PET-MAD-S 1.6 (machine-learned potential) gives Heusler LiPd2Ga [#225] a unit cell volume (Z = 4) of 216.8 Å³ and a volume per atom of 13.55 Å³.

SOGGA predicts that EuMn2As2 [P-3m1] (remark: not the ground state) has a unit cell volume (5 atoms) of 90.77 Å³.

PBE predicts that vacancy-ordered double perovskite rubidium hexachloropalladate has a volume of the conventional unit cell of 1062 Å³ and a number of formula units Z of 4.

r2SCAN gives PdAu4In [#12] a volume of the unit cell of 210.4 Å³ and a number of formula units Z of 2.

HSE06 predicts that Hf2TaN3 [#71] has a conventional cell volume of 134.3 Å³, a number of formula units Z of 2 and a volume per atom of 11.19 Å³.

r2SCAN+rVV10 gives Sr2SnSe4 [Ama2] a unit cell volume (Z = 4) of 845.3 Å³ and a volume per atom of 30.19 Å³.

EAM (force field) predicts that AgPtCuAl [Pmmm] (remark: doubtful: it relaxed to a cell whose proportions differ from the given one's by over 8%) has a unit cell volume (4 atoms) of 58.49 Å³.

PET-OMat-S (machine-learned potential) predicts that orthorhombic molybdenum monoboride has a unit cell volume (Z = 4) of 83.06 Å³ and a volume per atom of 10.38 Å³.